DFT results

Compound  Symmetry  Method  Result  experiment
AgCaAs  P6̄2m  r2SCAN  S_vib at 50 K 15.3 J/(mol K); S_vib at 100 K 44.7 J/(mol K); S_vib at 200 K 87.9 J/(mol K); S_vib at 298 K 116.1 J/(mol K); S_vib at 600 K 167.4 J/(mol K); S_vib at 1000 K 205.5 J/(mol K)  -
Cu₃Pt₂Ni₂  C2/m  r2SCAN  formation energy relative to the convex hull 46 meV per atom; energy of cohesion 4.71 eV atom⁻¹; density of states at the Fermi energy 0.66 per eV per atom; bare electronic specific heat coefficient γ 10.85 mJ/(mol K²); mass density 13.32 g cm⁻³; E_form (SOC) -0.084 eV atom⁻¹  -
barium zincate (BaZnO₂)  P3₁21  first-order quasi-harmonic phonons in HSE06 (with r²SCAN's k-mesh correction)  HSE06 direction-averaged linear CTE at 300 K 10.4 ×10⁻⁶ K⁻¹; mean linear thermal expansion coefficient from 300 to 1000 K calculated with HSE06 11.5 ×10⁻⁶ K⁻¹; average Grüneisen parameter at 300 K (HSE06) 1.31; HSE06 thermal pressure coefficient at 300 K 2.79 MPa/K; HSE06-calculated bulk modulus in the Reuss approximation at T = 300 K 87.3 GPa; heat capacity at constant pressure at 300 K by HSE06 87.6 J/(mol K)  -
zinc selenide (ZnSe)  R3m  r2SCAN  S_vib at 50 K 9.6 J/(mol K); S_vib at 100 K 26.6 J/(mol K); S_vib at 200 K 54.2 J/(mol K); S_vib at 298 K 72.6 J/(mol K); S_vib at 600 K 106.4 J/(mol K); S_vib at 1000 K 131.6 J/(mol K)  ZnSe (F-43m): standard entropy = 16.8 cal/(mol K) (298 K)
RuW  Pmma  PBEsol+DMFT  Sommerfeld parameter γ 4.948 mJ/(mol K²)  -
ZnAg₂Mg  Imm2  r2SCAN  formation energy relative to the convex hull 15 meV per atom; energy of cohesion 2.35 eV atom⁻¹; density of states at the Fermi energy 0.21 per eV per atom; bare electronic specific heat coefficient γ 2.04 mJ/(mol K²); mass density 7.62 g cm⁻³  -
InIrSr₃  Pmmn  r2SCAN  formation energy relative to the convex hull 117 meV per atom; energy of cohesion 3.27 eV atom⁻¹; density of states at the Fermi energy 0.76 per eV per atom; bare electronic specific heat coefficient γ 9.00 mJ/(mol K²); mass density 5.30 g cm⁻³; E_form (SOC) -0.266 eV atom⁻¹  -
Ga₂CuRh₄V  P4/mmm  r2SCAN  formation energy relative to the convex hull 0.0 meV per atom; energy of cohesion 5.06 eV atom⁻¹; density of states at the Fermi energy 0.37 per eV per atom; bare electronic specific heat coefficient γ 6.96 mJ/(mol K²); mass density 10.38 g cm⁻³  -